1. Mn16Hf6Ge7 (Fm-3m, no. 225): DFT-PBE unit-cell volume 1647 Å³, number of atoms in the cell 116
2. LuLaCN2O2 (P3m1, no. 156): SevenNet-l3i5 (machine-learned potential) conventional cell volume (7 atoms) 104.7 Å³
3. Mg(SO3F)2·2H2O (P21/c, no. 14): r2SCAN+rVV10 unit-cell volume 406.6 Å³, number of atoms in the cell 34, volume per atom 11.96 Å³
4. L21 InNi2Ti: DFT-PBEsol cell volume 220.0 Å³, number of atoms in the cell 16
5. CsCuI2 (P4/nmm): DFT-PBEsol unit cell volume (8 atoms) 290.0 Å³
6. NiZnF6 (R-3, no. 148): DFT-r2SCAN cell volume (hexagonal axes, 24 atoms) 265.4 Å³
7. Ti2BiRbO6 (R3, no. 146): DFT-PBEsol conventional cell volume (hexagonal axes) 377.7 Å³, number of atoms in the cell 30
8. AlFe2W (Fm-3m, no. 225): SevenNet-0 (machine-learned potential) (remark: not the ground state) volume of the conventional unit cell 201.7 Å³, number of atoms in the cell 16